DFT results

KHf2(AsO4)3 (space group R-3c) | DFT (r2SCAN) | nearest neighbours (As–O): 1.67 Å | nearest neighbours (Hf–O): 2.05 Å | nearest neighbours (K–O): 2.81 Å